First-principles data

Within DFT (r2SCAN), B1 InN is found to have a conventional cell volume (Z = 4) of 100.9 Å³ and a volume per atom of 12.61 Å³.
Within PET-OMat-S (machine-learned potential), Hf$_{5}$VC$_{4}$ (P$\bar{3}$m1) is found to have a unit cell volume of 145.4 Å³ and a number of atoms in the cell of 10.
Ni$_{4}$Ag$_{3}$ (I4/mmm) was studied in DFT (r2SCAN), where its unit cell volume (Z = 2) equals 188.0 Å³.
Within revPBE, TaMoO$_{4}$ (Cmmm) (remark: doubtful: the cell isn't fully relaxed) is found to have a unit cell volume (12 atoms) of 141.3 Å³.